According to r2SCAN+U, TlNpBr5 in C2/c has a width of the fully spin-polarized energy window below the VBM of 0.23 eV and a width of the fully spin-polarized energy window above the CBM of 0.92 eV.
According to r2SCAN+rVV10, C9H12Cl2CuN4 in P-1 has a width of the fully spin-polarized energy window below the VBM of 0.28 eV and a width of the fully spin-polarized energy window above the CBM of 1.88 eV.
At the r2SCAN+U level, KNaNpCl6 in P-31c shows a width of the fully spin-polarized energy window below the VBM of 0.64 eV and a width of the fully spin-polarized energy window above the CBM of 0.65 eV.
According to r2SCAN+U, MnBO3 in P-1 has a width of the fully spin-polarized energy window below the VBM of 1.59 eV and a width of the fully spin-polarized energy window above the CBM of 1.69 eV.
At the r2SCAN+rVV10 level, Tl3NpSe4 in C2/c shows a width of the fully spin-polarized energy window below the VBM of 0.03 eV and a width of the fully spin-polarized energy window above the CBM of 0.13 eV.
At the r2SCAN level, EuAl4S7 in Pmn21 shows a width of the fully spin-polarized energy window below the VBM of 2.33 eV and a width of the fully spin-polarized energy window above the CBM of 0.23 eV.
At the r2SCAN+rVV10 level, KTlNbCl6 in P-31c shows a width of the fully spin-polarized energy window below the VBM of 2.22 eV and a width of the fully spin-polarized energy window above the CBM of 0.46 eV.
According to r2SCAN, KGd(CO3)F2 in Fddd has a width of the fully spin-polarized energy window below the VBM of 0.04 eV and a width of the fully spin-polarized energy window above the CBM of 0.99 eV.
At the r2SCAN+U level, Sr4CoMn2O9 in P1 shows a width of the fully spin-polarized energy window below the VBM of 0.00 eV and a width of the fully spin-polarized energy window above the CBM of 0.00 eV.
According to r2SCAN+U, Na3Y2CrO6 in C2/m has a width of the fully spin-polarized energy window below the VBM of 0.99 eV and a width of the fully spin-polarized energy window above the CBM of 0.50 eV.
According to r2SCAN+U, tetragonal spinel nickel chromite has a width of the fully spin-polarized energy window below the VBM of 0.44 eV and a width of the fully spin-polarized energy window above the CBM of 0.90 eV.
At the r2SCAN level, KHgPdF6 in C2 shows a width of the fully spin-polarized energy window below the VBM of 0.93 eV and a width of the fully spin-polarized energy window above the CBM of 0.32 eV.
At the r2SCAN+rVV10 level, C20H24CoN14O4 in P-1 shows a width of the fully spin-polarized energy window below the VBM of 0.24 eV and a width of the fully spin-polarized energy window above the CBM of 0.99 eV.
At the r2SCAN+rVV10 level, CsAgPu2S4 in Cmcm shows a width of the fully spin-polarized energy window below the VBM of 1.26 eV and a width of the fully spin-polarized energy window above the CBM of 0.96 eV.
At the r2SCAN+rVV10 level, C4H6N14Ni in P-1 shows a width of the fully spin-polarized energy window below the VBM of 0.33 eV and a width of the fully spin-polarized energy window above the CBM of 0.76 eV.
At the r2SCAN+rVV10 level, C12H11Cl2MnN5O in Cc shows a width of the fully spin-polarized energy window below the VBM of 1.33 eV and a width of the fully spin-polarized energy window above the CBM of 0.15 eV.
According to r2SCAN+U, K2Co3F8 in C2/m has a width of the fully spin-polarized energy window below the VBM of 0.68 eV and a width of the fully spin-polarized energy window above the CBM of 0.28 eV.
At the r2SCAN+U level, Ni2V3W(PO4)6 in P1 shows a width of the fully spin-polarized energy window below the VBM of 0.06 eV and a width of the fully spin-polarized energy window above the CBM of 0.11 eV.
At the r2SCAN level, Na2TiV2Se6 in P-1 shows a width of the fully spin-polarized energy window below the VBM of 0.16 eV and a width of the fully spin-polarized energy window above the CBM of 0.47 eV.
At the r2SCAN level, Fr2KGdF6 in P-1 shows a width of the fully spin-polarized energy window below the VBM of 0.91 eV and a width of the fully spin-polarized energy window above the CBM of 0.06 eV.
According to r2SCAN+U, NaLi2PuCl6 in R3 has a width of the fully spin-polarized energy window below the VBM of 1.73 eV and a width of the fully spin-polarized energy window above the CBM of 1.67 eV.
At the r2SCAN+rVV10 level, Rb3YNp2S6 in C2/m shows a width of the fully spin-polarized energy window below the VBM of 2.12 eV and a width of the fully spin-polarized energy window above the CBM of 0.34 eV.
At the r2SCAN level, RbKNbF6 in P-31c shows a width of the fully spin-polarized energy window below the VBM of 5.39 eV and a width of the fully spin-polarized energy window above the CBM of 0.42 eV.
At the r2SCAN+U level, NaLiMnO3 in C2/m shows a width of the fully spin-polarized energy window below the VBM of 0.36 eV and a width of the fully spin-polarized energy window above the CBM of 0.85 eV.
At the r2SCAN+U level, Tutton's salt K2Fe(SO4)2·6H2O shows a width of the fully spin-polarized energy window below the VBM of 1.35 eV and a width of the fully spin-polarized energy window above the CBM of 0.01 eV.
At the r2SCAN+U+rVV10 level, C2H14F4N2O2V in P-1 shows a width of the fully spin-polarized energy window below the VBM of 2.46 eV and a width of the fully spin-polarized energy window above the CBM of 0.76 eV.
At the r2SCAN+U level, Ba10CuZn4W5O30 in P-1 shows a width of the fully spin-polarized energy window below the VBM of 0.13 eV and a width of the fully spin-polarized energy window above the CBM of 1.46 eV.
At the r2SCAN+U level, Mn2Fe3Nb(PO4)6 in R3 shows a width of the fully spin-polarized energy window below the VBM of 0.33 eV and a width of the fully spin-polarized energy window above the CBM of 0.18 eV.
At the r2SCAN level, Eu(OH)Br in C2/m shows a width of the fully spin-polarized energy window below the VBM of 4.47 eV and a width of the fully spin-polarized energy window above the CBM of 0.28 eV.
At the r2SCAN+U level, titanium(III) phosphate (TiPO4) in Pnma shows a width of the fully spin-polarized energy window below the VBM of 2.57 eV and a width of the fully spin-polarized energy window above the CBM of 0.66 eV.
At the r2SCAN+U+rVV10 level, RbMnTiCl6 in C2/c shows a width of the fully spin-polarized energy window below the VBM of 1.92 eV and a width of the fully spin-polarized energy window above the CBM of 0.66 eV.
According to r2SCAN+rVV10, In2USnCl8 in P-1 has a width of the fully spin-polarized energy window below the VBM of 0.29 eV and a width of the fully spin-polarized energy window above the CBM of 0.74 eV.